{"formula": "Hf4AuC2As", "sg": "P-6m2, #187", "xc": "PET-OMat-S (machine-learned potential)", "unit cell volume (Z = 1) [Å³]": 129.9, "volume per atom [Å³]": 16.23}
{"formula": "AgHS", "sg": "Aem2, #39", "xc": "HSE06+D3", "unit cell volume (Z = 4) [Å³]": 228.9}
{"formula": "InGaNAs", "sg": "R3m, #160", "xc": "r2SCAN", "unit cell volume (hexagonal axes, Z = 3) [Å³]": 227.9}
{"formula": "AlInSe4 (aluminum indium selenide)", "sg": "C2/m, #12", "xc": "r2SCAN+rVV10", "unit cell volume (24 atoms) [Å³]": 583.8}
{"formula": "Nb3V2Rh intermetallic", "sg": "Cmmm, #65", "xc": "r2SCAN", "unit cell volume [Å³]": 376.3, "number of formula units Z": 4}
{"formula": "Hg3Au2Ir3Te6 (mercury gold iridium telluride)", "sg": "Cmcm, #63", "xc": "r2SCAN", "unit cell volume (Z = 4) [Å³]": 1399}
{"formula": "As2OSeS", "sg": "P1", "xc": "rVV10", "unit cell volume [Å³]": 220.1, "number of atoms in the cell": 10}
{"formula": "Sr2EuCaMg2 intermetallic", "sg": "I4/mmm, #139", "xc": "MACE-MPA-0 (machine-learned potential)", "remark": "not the ground state", "unit cell volume (24 atoms) [Å³]": 940.7}
{"formula": "EuZr2NbN4 (europium zirconium niobium nitride)", "sg": "R-3m, #166", "xc": "r2SCAN", "unit cell volume (hexagonal axes, Z = 3) [Å³]": 301.7}
{"formula": "InGa2AlSb4 (indium gallium aluminum antimonide)", "sg": "Amm2, #38", "xc": "r2SCAN-L", "unit cell volume [Å³]": 490.5, "number of formula units Z": 2}
{"formula": "Mo2RuAl intermetallic", "sg": "Immm, #71", "xc": "HSE06", "unit cell volume [Å³]": 114.6, "number of formula units Z": 2, "volume per atom [Å³]": 14.33}
{"formula": "Ba2SeSI2", "sg": "C2, #5", "xc": "r2SCANh", "unit cell volume (12 atoms) [Å³]": 461.6}